Computed values

r2SCAN+SOC run on Ag3Te in P63/mmc finished: unit cell volume = 166.8 Å³, number of atoms in the cell = 8, volume per atom = 20.85 Å³
r2SCAN+U run on SrMnSi2O6 in I4/m finished: unit cell volume (40 atoms) = 526.0 Å³
DFT (r2SCAN) run on CoAl in P4/mmm finished: unit cell volume = 22.50 Å³, number of formula units Z = 1
PET-OMat-S (machine-learned potential) run on La2RuAlO6 in I4/m finished: unit cell volume = 237.2 Å³, number of formula units Z = 2
DFT (r2SCAN) run on Sc2RuIn in P4/mmm finished: unit cell volume = 77.38 Å³, number of formula units Z = 1
r2SCAN+rVV10 run on Zr2C in P-3m1 finished: unit cell volume (Z = 1) = 51.75 Å³
DFT (r2SCAN) run on B2 TiRh in Pm-3m finished: unit cell volume = 29.52 Å³, number of formula units Z = 1
DFT (r2SCAN) run on Ni2RhPt3 in P4/mmm finished: unit cell volume (Z = 1) = 81.90 Å³
DFT (PBEsol) run on BeNa2I3Br in Cm finished: unit cell volume (14 atoms) = 473.1 Å³, volume per atom = 33.79 Å³
DFT (PBEsol) run on Sc5Zn4Al in P4/mmm finished: unit cell volume (Z = 1) = 181.5 Å³
MS-B86bl run on YAuInAl4 in P4/mmm finished: unit cell volume (7 atoms) = 140.2 Å³
DFT (r2SCAN) run on Fe13Ga3 in Pm-3m finished: unit cell volume (Z = 1) = 192.6 Å³